First-principles data

[r2SCAN] AgSnF6 (P-1), at 300 K: median heat-carrier speed in the least thermally conductive direction = 1.6 km/s, median τph (heat carriers, lowest-κ direction) = 4.2 ps
[r2SCAN] Na3Sc(BO3)2 (P21/c), at 300 K: median group velocity of heat-carrying phonons = 2.9 km/s
[r2SCAN+rVV10] ordered MnSe₁.₅S₀.₅ (Pm), calculated at 600 K: median heat-carrier speed in the least thermally conductive direction = 0.88 km/s, median τph (heat carriers, lowest-κ direction) = 15 ps
[r2SCAN+rVV10] ordered W₀.₇₅Mo₀.₂₅S₂ (P6̄m2), calculated at 300 K: median speed of the phonons responsible for heat conduction along the easiest heat-flow direction = 2.6 km/s, κ-weighted median phonon lifetime for transport along the most conductive direction = 73 ps
[r2SCAN+rVV10] TlV₃O₆(SeO₃)₂ (P6₃), calculated at 600 K: median speed of the phonons responsible for heat conduction along the easiest heat-flow direction = 1.4 km/s, κ-weighted median phonon lifetime for transport along the most conductive direction = 0.83 ps
[r2SCAN] Ca₃BCNCl₂ (Pnma), calculated at 300 K: median speed of the phonons responsible for heat conduction along the easiest heat-flow direction = 2.1 km/s, κ-weighted median phonon lifetime for transport along the most conductive direction = 3.8 ps
[r2SCAN+rVV10] MnPt₃Se₈ (R3̄m), calculated at 300 K: median heat-carrier speed in the least thermally conductive direction = 0.97 km/s, median τph (heat carriers, lowest-κ direction) = 86 ps
[r2SCAN] AgAuS₄ (P2/c), calculated at 600 K: median speed of the phonons responsible for heat conduction along the easiest heat-flow direction = 1.5 km/s, κ-weighted median phonon lifetime for transport along the most conductive direction = 7.6 ps
[r2SCAN+U] CaMn₃O(PO₄)₃ (P2₁/m), calculated at 600 K: median heat-carrier speed in the least thermally conductive direction = 2.3 km/s, median τph (heat carriers, lowest-κ direction) = 1.6 ps
[r2SCAN+rVV10] BeTe (R-3m), at 300 K: median heat-carrier speed in the least thermally conductive direction = 1.2 km/s, median τph (heat carriers, lowest-κ direction) = 74 ps
[r2SCAN+U] Ba₂MnO₄ (I4/mmm), calculated at 600 K: median heat-carrier speed in the least thermally conductive direction = 2.2 km/s, median τph (heat carriers, lowest-κ direction) = 4.5 ps
[r2SCAN+rVV10] Sr₂ZnAsP (Cmc2₁), calculated at 600 K: median speed of the phonons responsible for heat conduction along the easiest heat-flow direction = 2.1 km/s, κ-weighted median phonon lifetime for transport along the most conductive direction = 3.5 ps
[r2SCAN+rVV10] HfZr₂Se₆ (P3̄m1), calculated at 300 K: median speed of the phonons responsible for heat conduction along the easiest heat-flow direction = 2.1 km/s, κ-weighted median phonon lifetime for transport along the most conductive direction = 15 ps
[r2SCAN] InVO₄ (Pnc2), calculated at 300 K: median heat-carrier speed in the least thermally conductive direction = 1.9 km/s, median τph (heat carriers, lowest-κ direction) = 4.8 ps
[r2SCAN] SrRuO3 (P21/m), at 600 K: median heat-carrier speed in the least thermally conductive direction = 2.0 km/s, median τph (heat carriers, lowest-κ direction) = 6.0 ps
[r2SCAN+rVV10] BiAlSe (P2₁/m), calculated at 600 K: median speed of the phonons responsible for heat conduction along the easiest heat-flow direction = 1.5 km/s, κ-weighted median phonon lifetime for transport along the most conductive direction = 6.3 ps
[r2SCAN+rVV10] InS (P6₃/mmc), calculated at 300 K: median speed of the phonons responsible for heat conduction along the easiest heat-flow direction = 1.5 km/s, κ-weighted median phonon lifetime for transport along the most conductive direction = 35 ps
[r2SCAN+U] BaYCuFeO5 (P4mm), at 600 K: median speed of the phonons responsible for heat conduction along the easiest heat-flow direction = 2.4 km/s, κ-weighted median phonon lifetime for transport along the most conductive direction = 1.9 ps
[r2SCAN] KSbB2O6 (Cc), at 300 K: median group velocity of heat-carrying phonons = 3.7 km/s
[r2SCAN+rVV10] CrAsSe₃ (Pnma), calculated at 600 K: median heat-carrier speed in the least thermally conductive direction = 1.3 km/s, median τph (heat carriers, lowest-κ direction) = 15 ps
[r2SCAN+rVV10] Ga2SeS (P-3m1), at 300 K: median speed of the phonons responsible for heat conduction along the easiest heat-flow direction = 2.0 km/s, κ-weighted median phonon lifetime for transport along the most conductive direction = 33 ps
[r2SCAN] BaSb2B4O12 (C2/c), at 300 K: median speed of the phonons responsible for heat conduction along the easiest heat-flow direction = 2.1 km/s, κ-weighted median phonon lifetime for transport along the most conductive direction = 11 ps
[r2SCAN] Ta2Ni3S8 (Pbam), at 600 K: median speed of the phonons responsible for heat conduction along the easiest heat-flow direction = 2.4 km/s, κ-weighted median phonon lifetime for transport along the most conductive direction = 11 ps
[r2SCAN] BaRh(PO4)2 (C2/m), at 600 K: median heat-carrier speed in the least thermally conductive direction = 1.6 km/s, median τph (heat carriers, lowest-κ direction) = 1.2 ps
[r2SCAN] YCuO₃ (Pnma), calculated at 600 K: median speed of the phonons responsible for heat conduction along the easiest heat-flow direction = 2.7 km/s, κ-weighted median phonon lifetime for transport along the most conductive direction = 2.9 ps
[r2SCAN] NaBeAs (P6₃/mmc), calculated at 300 K: median speed of the phonons responsible for heat conduction along the easiest heat-flow direction = 2.7 km/s, κ-weighted median phonon lifetime for transport along the most conductive direction = 9.2 ps
[r2SCAN] Ba₂Ag(BO₃)₂ (C2/m), calculated at 600 K: median heat-carrier speed in the least thermally conductive direction = 1.4 km/s, median τph (heat carriers, lowest-κ direction) = 3.3 ps
[r2SCAN+rVV10] PtS₂ (R3̄m), calculated at 300 K: median heat-carrier speed in the least thermally conductive direction = 1.0 km/s, median τph (heat carriers, lowest-κ direction) = 84 ps
[r2SCAN+rVV10] Ca(ClO₂)₂ (Ccce), calculated at 300 K: median heat-carrier speed in the least thermally conductive direction = 1.8 km/s, median τph (heat carriers, lowest-κ direction) = 14 ps
[r2SCAN+rVV10] Y₂TeSe₂ (Immm), calculated at 600 K: median heat-carrier speed in the least thermally conductive direction = 1.6 km/s, median τph (heat carriers, lowest-κ direction) = 7.9 ps
[r2SCAN] SrDy₂S₄ (Pnma), calculated at 300 K: median heat-carrier speed in the least thermally conductive direction = 1.6 km/s, median τph (heat carriers, lowest-κ direction) = 15 ps
[r2SCAN+U+rVV10] CoZrBr₆ (C2/c), calculated at 300 K: median speed of the phonons responsible for heat conduction along the easiest heat-flow direction = 1.3 km/s, κ-weighted median phonon lifetime for transport along the most conductive direction = 8.5 ps